Computed values

V3SiC (space group Cmcm, #63), neutral silicon vacancy, Si-rich
functional: DFT-r2SCAN
formation energy: 3.00 eV

TaMgCaN3 (space group P21/m, #11), neutral hydrogen at an interstitial site, 24-atom cell, from the pure elements
functional: DFT-PBEsol
formation energy: 0.57 eV

BiAgOSe (space group P4/nmm, #129), neutral selenium vacancy, 32-atom cell, from the pure elements
functional: PET-OMat-S (machine-learned potential)
formation energy: 1.51 eV

Sn4Ga3MgSr2 (space group P-4m2, #115), neutral magnesium on the strontium site, 30-atom cell, from the pure elements
functional: DFT-PBEsol
remark: doubtful
formation energy: 2.18 eV

NiHf4Si (space group P4/mcc, #124), neutral hafnium vacancy, 24-atom cell, from the pure elements
functional: r2SCAN+rVV10
remark: doubtful: it includes the strain energy of another functional's geometry
formation energy: 3.59 eV

VBa2N3 (space group Cmce, #64), neutral vanadium vacancy, V-rich
functional: DFT-r2SCAN
formation energy: 7.29 eV

SrMgCu2 (space group P63/mmc), neutral Cu interstitial, 32-atom cell, from the pure elements
functional: DFT-r2SCAN
formation energy: 0.81 eV

Al8NiY2 (space group P4/mmm, #123), neutral interstitial aluminum, 33-atom cell, from the pure elements
functional: r2SCAN+rVV10
remark: doubtful: it includes the strain energy of another functional's geometry
formation energy: 1.39 eV

La4GePTe2 (space group P2/m, #10), neutral lanthanum vacancy (next to 1 Ge, 2 P and 3 Te), 32-atom cell, from the pure elements
functional: DFT-r2SCAN
formation energy: 3.96 eV

Au2Mg2Ca (space group P4/mmm, #123), neutral magnesium vacancy, 30-atom cell, from the pure elements
functional: DFT-PBEsol
formation energy: 0.78 eV

ordered Zr0.5Ti0.5N (space group I41/amd, #141), neutral titanium on the zirconium site, 32-atom cell, from the pure elements
functional: r2SCAN+SOC
formation energy: 0.01 eV

Al3GaIn2N6 (space group R3, #146), neutral indium vacancy (site 1 of 2), 48-atom cell, from the pure elements
functional: r2SCAN+rVV10
formation energy: 6.04 eV

Al3GaW3Ge2 (space group C2, #5), neutral carbon at an interstitial site, 27-atom cell, from the pure elements
functional: vdW-DF3-opt1
remark: doubtful: it includes the strain energy of another functional's geometry
formation energy: 2.14 eV

Mg7In (space group Fm-3m), neutral In vacancy, 64-atom cell, Mg-rich
functional: DFT-r2SCAN
remark: doubtful
formation energy: 0.96 eV

ordered In0.25Ga0.75S (space group R3m, #160), neutral interstitial sulfur, 32-atom cell, from the pure elements
functional: r2SCAN+D3(BJ)-ATM
formation energy: 1.90 eV

LiNaGe4O9 (space group Pca21, #29), neutral oxygen vacancy, O-rich
functional: DFT-HSE06
formation energy: 3.58 eV

zinc-blende ZnS, neutral zinc vacancy, Zn-rich
functional: DFT-r2SCAN
formation energy: 4.65 eV

W3VCN3 (space group P3m1, #156), neutral tungsten vacancy (site 1 of 3), 32-atom cell, from the pure elements
functional: SevenNet-0 (machine-learned potential)
formation energy: 2.24 eV

InFe4Ta (space group F-43m, #216), neutral nitrogen at an interstitial site, 24-atom cell, from the pure elements
functional: DFT-r2SCAN
remark: doubtful
formation energy: 0.78 eV

ZrPbK2Se4 (space group P2/m, #10), neutral potassium on the zirconium site, 32-atom cell, from the pure elements
functional: DFT-HSE06
remark: doubtful: it includes the strain energy of another functional's geometry
formation energy: 4.15 eV

Al6PAs3Sb2 (space group P3m1, #156), neutral phosphorus vacancy, 48-atom cell, from the pure elements
functional: DFT-PBEsol
formation energy: 3.02 eV

ordered Cs0.5Rb0.5MgBi (space group P4mm, #99), neutral rubidium on the cesium site, 48-atom cell, from the pure elements
functional: MACE-MPA-0 (machine-learned potential)
formation energy: 0.03 eV

C15 Co2Ta (space group Fd-3m, #227), neutral tantalum vacancy, Ta-rich
functional: DFT-r2SCAN
formation energy: 2.62 eV

W2Mo13 (space group P-1), neutral Mo vacancy (site 6 of 7), 30-atom cell, Mo-rich
functional: DFT-HSE06
remark: doubtful: it includes the strain energy of another functional's geometry
formation energy: 3.85 eV

Al3PSb2 (space group Pm, #6), neutral antimony vacancy (site 1 of 4), 48-atom cell, from the pure elements
functional: MS-PBEl
remark: doubtful: it includes the strain energy of another functional's geometry
formation energy: 2.82 eV

InAgMg2Ba (space group I4mm, #107), neutral oxygen at an interstitial site, 45-atom cell, from the pure elements
functional: DFT-HSE06
remark: doubtful: it includes the strain energy of another functional's geometry
formation energy: -3.33 eV